| formula | space group | functional | result |
|---|---|---|---|
| monoclinic Mn<sub>2</sub>Pd<sub>3</sub>Au<sub>6</sub> | C2/m | r2SCAN | unit cell volume 359.0 Å³; number of formula units Z 2 |
| rhombohedral KNdTe<sub>2</sub> | R-3m | PET-OMat-S (machine-learned potential) | unit cell volume (hexagonal axes, 12 atoms) 459.2 Å³ |
| Li2RbBN2 | I4/mmm, no. 139 | PBEsol | unit cell volume 146.6 Å³; number of atoms in the cell 12; volume per atom 12.22 Å³ |
| CaTiIrGa | F-43m | PET-OMat-S+D3(BJ) (machine-learned potential) | unit cell volume (Z = 4) 258.8 Å³ |
| orthorhombic Mn<sub>2</sub>SiP<sub>3</sub> | Imm2 | r2SCAN | unit cell volume 235.0 Å³; number of formula units Z 2 |
| tetragonal barium molybdate | I4<sub>1</sub>/amd | PBEsol | unit cell volume 449.1 Å³; number of atoms in the cell 24 |
| orthorhombic zinc germanium arsenide | Ama2 | PBEsol | unit cell volume 720.8 Å³; number of atoms in the cell 32 |
| monoclinic Ba<sub>2</sub>Mg<sub>6</sub>In | C2/m | r²SCAN+D3(BJ) | unit cell volume (Z = 2) 533.9 Å³ |